First-principles data

Sr3In2As4 (No. 12); PET-OMat-S (machine-learned potential); Voigt–Reuss–Hill shear modulus 15.21 GPa; Hill-averaged Young's modulus 39.62 GPa; Poisson's ratio (Hill) 0.303; longitudinal wave velocity of the polycrystalline aggregate 3.385 km/s; S-wave velocity of the polycrystalline material 1.801 km/s; θD^el 190.4 K
LaRu2BGe2 (P4/mmm); PBEsol; Voigt–Reuss–Hill shear modulus 97.85 GPa; Hill-averaged Young's modulus 244.8 GPa; C11 358.3 GPa; C12 111.1 GPa; C13 71.53 GPa; C33 270.7 GPa
BaNiGe2 (No. 63); MACE-MPA-0 (machine-learned potential); Voigt–Reuss–Hill shear modulus 29.89 GPa; Hill-averaged Young's modulus 76.24 GPa; Poisson's ratio (Hill) 0.275; longitudinal wave velocity of the polycrystalline aggregate 3.888 km/s; S-wave velocity of the polycrystalline material 2.166 km/s; θD^el 255.3 K
InCuSc2O4 (No. 187); MACE-MPA-0 (machine-learned potential); Voigt–Reuss–Hill shear modulus 53.02 GPa; Hill-averaged Young's modulus 140.3 GPa; C11 219.6 GPa; C12 73.70 GPa; C13 66.73 GPa; C33 359.3 GPa
Ba2SrCaTe4 (No. 139); PET-OMat-S+D3(BJ) (machine-learned potential); Voigt–Reuss–Hill shear modulus 19.65 GPa; Hill-averaged Young's modulus 49.44 GPa; largest normal-mode wavenumber at the simulation cell's Brillouin-zone center 137.4 cm⁻¹; ΔH_mix relative to BaSrTe2 (P4/mmm) and BaCaTe2 (P4/mmm) -0.899 meV per atom; Poisson's ratio (Hill) 0.258; longitudinal wave velocity of the polycrystalline aggregate 3.508 km/s
SrNi2F6 (No. 162); PBEsol; Voigt–Reuss–Hill shear modulus 27.11 GPa; Hill-averaged Young's modulus 72.86 GPa; C11 116.2 GPa; C12 66.69 GPa; C13 61.84 GPa; C33 92.94 GPa
SrYPt2Zn2 (P-3m1); BEEF-vdW; Voigt–Reuss–Hill shear modulus 19.24 GPa; Hill-averaged Young's modulus 52.43 GPa; C11 106.8 GPa; C12 75.60 GPa; C13 44.59 GPa; C33 66.39 GPa
BaSr2SnO (No. 123); MACE-MPA-0 (machine-learned potential); Voigt–Reuss–Hill shear modulus 31.17 GPa; Hill-averaged Young's modulus 75.73 GPa; largest normal-mode wavenumber at the simulation cell's Brillouin-zone center 194.6 cm⁻¹; ΔH_mix relative to Ba3SnO (Pm-3m) and Sr3SnO (Pm-3m) 18.77 meV per atom; Poisson's ratio (Hill) 0.215; longitudinal wave velocity of the polycrystalline aggregate 4.137 km/s